First-principles data

Crystal, Space group, Theory, Remark, Result
Ca2Sn4Se5S, Cmmm, PET-OMat-S (machine-learned potential), -, unit-cell volume (24 atoms) 651.6 Å³
Sr2LuBiO6, Fm-3m, r2SCAN, -, unit cell volume (Z = 4) 595.4 Å³
Ga2C3N6, R-3c, HSE06, -, unit cell volume (hexagonal axes) 759.7 Å³; number of atoms in the cell 66
Cu3TaTe4, P-43m, r²SCAN+rVV10, -, unit cell volume 205.7 Å³; number of formula units Z 1
Cd2SSe, Cm, PBE, -, volume of the conventional unit cell 223.3 Å³; number of atoms in the cell 8
NiCoFe, Pmm2, PBE, -, volume of the conventional unit cell 67.14 Å³; number of formula units Z 2
TbNiGe, Pnma, PBE, -, cell volume V 215.0 Å³; number of formula units Z 4
cubic cadmium fluoride, -, PET-OMAD-S (machine-learned potential), -, conventional cell volume 156.6 Å³; number of atoms in the cell 12
InTaO3, Fd-3m, r2SCAN, -, unit-cell volume (80 atoms) 1185 Å³
AlCuRhZr, F-43m, r2SCAN, -, volume of the unit cell 246.7 Å³; number of formula units Z 4
Sn4Cu3Fe5Ti3Sc3Sb2, P3m1, r2SCAN, -, unit cell volume (Z = 1) 344.8 Å³
Cd8ZnMgSe10, Pm, LDA, -, unit cell volume (20 atoms) 524.4 Å³; volume per atom 26.22 Å³
Ag2ScY3, P4/mmm, r²SCAN+D3(BJ)-ATM, -, cell volume (6 atoms) 151.3 Å³
CdSr2O3, I4/mmm, vdW-DF-C09, -, unit-cell volume (Z = 2) 186.0 Å³
Ru3Sc3Ge2Si, P-62m, MACE-MPA-0 (machine-learned potential), -, unit cell volume (Z = 1) 144.3 Å³
SnGe3O8, Cmmm, LDA, -, cell volume V 236.3 Å³; number of formula units Z 2
Al2Zn2La, I4/mmm, r2SCAN, -, cell volume V 197.5 Å³; number of atoms in the cell 10
Cu2MoTi, P4mm, PBEsol, -, unit-cell volume 54.79 Å³; number of atoms in the cell 4
Al4Ag2LaSi, P4/nmm, r2SCAN, -, volume of the unit cell 311.0 Å³; number of atoms in the cell 16
samarium chromite (SmCrO3), Pnma, PBE, -, unit cell volume (20 atoms) 229.6 Å³
SnSc5Te5, C2/m, r²SCAN+rVV10, -, unit cell volume (Z = 2) 596.9 Å³
InCoLaO5, Pmmm, r²SCAN+U, -, volume of the conventional unit cell (8 atoms) 114.2 Å³
Hg3PbTe4, Pm, PBEsol, -, unit cell volume 299.6 Å³; number of formula units Z 1
Cr4N, Cmmm, PBEsol, doubtful: it relaxed to a cell whose proportions differ from the given one's by over 8%, unit cell volume 101.7 Å³; number of atoms in the cell 10
RhIrTi4, P4/mmm, r²SCAN+D3(BJ)-ATM+SOC, -, unit cell volume (Z = 1) 90.51 Å³
NbTaO5, Pmn21, PBE, -, conventional cell volume (14 atoms) 199.1 Å³; volume per atom 14.22 Å³
monoclinic wolframite scandium niobate, -, r²SCAN+rVV10, -, volume of the unit cell 138.5 Å³; number of formula units Z 2; volume per atom 11.54 Å³
gallium vanadate (GaVO4), Cmcm, LDA, -, volume of the unit cell 268.6 Å³; number of atoms in the cell 24; volume per atom 11.19 Å³
IrNbPb2O6, Fm-3m, LDA, -, volume of the conventional unit cell (Z = 4) 497.9 Å³
AgInOS, R3m, PBEsol, -, volume of the conventional unit cell (hexagonal axes) 192.4 Å³; number of formula units Z 3; volume per atom 16.03 Å³
Al5Co4Au, Cm, PBEsol, -, unit-cell volume (Z = 2) 265.1 Å³; volume per atom 13.25 Å³
Al4Mo2Y, I4/mmm, r2SCAN, -, unit cell volume 240.8 Å³; number of atoms in the cell 14